Calculated properties

r²SCAN gives As4Ba3Li4 in No. 71 a unit cell volume (Z = 2) of 535.7 Å³ and a volume per atom of 24.35 Å³.
HSE06 predicts that Li2O in Pnma has a unit-cell volume (12 atoms) of 90.51 Å³ and a volume per atom of 7.543 Å³.
SevenNet-l3i5 (machine-learned potential) gives Ca3Cd2La3 in No. 166 a volume of the unit cell (hexagonal axes) of 799.3 Å³, a number of atoms in the cell of 24 and a volume per atom of 33.30 Å³.
r²SCAN predicts that Ca5O14Te3 in No. 64 has a conventional cell volume (88 atoms) of 1138 Å³.
PET-MAD-S 1.6 (machine-learned potential) predicts that F5Hg2K in No. 71 has a volume of the unit cell of 248.1 Å³ and a number of formula units Z of 2.
SevenNet-l3i5 (machine-learned potential) predicts that H3In in No. 221 has a cell volume of 55.89 Å³, a number of atoms in the cell of 4 and a volume per atom of 13.97 Å³.
PBEsol gives rhombohedral perovskite AlLaO3 a cell volume (hexagonal axes) of 323.7 Å³, a number of formula units Z of 6 and a volume per atom of 10.79 Å³.
PBEsol gives Cd4MgS4Te in No. 44 a unit cell volume of 519.9 Å³ and a number of formula units Z of 2.
PBEsol predicts that CaO8V3 in No. 12 has a cell volume V (24 atoms) of 317.8 Å³ and a volume per atom of 13.24 Å³.
PBEsol predicts that BaDyS2 in No. 227 has a unit cell volume of 1590 Å³ and a number of atoms in the cell of 64.
r²SCAN gives C6Co8Sn3Ti9 in No. 123 a unit cell volume of 312.5 Å³, a number of formula units Z of 1 and a volume per atom of 12.02 Å³.
WC gives L12 FePt3 in No. 221 (remark: not the ground state) a unit cell volume (Z = 1) of 57.86 Å³ and a volume per atom of 14.47 Å³.
MACE-MPA-0 (machine-learned potential) predicts that Nb6CoRh in Pm-3 has a unit cell volume of 134.2 Å³ and a number of formula units Z of 1.
r2SCAN+rVV10 predicts that Ba3PbS4 in No. 47 has a volume of the unit cell (8 atoms) of 248.2 Å³ and a volume per atom of 31.02 Å³.
r2SCAN+D4 gives Kr in Fm-3m a unit cell volume (4 atoms) of 181.1 Å³.
PBEsol predicts that BSbO4 in F-43m (remark: doubtful: two programs disagree under PBEsol) has a volume of the unit cell (Z = 4) of 443.0 Å³.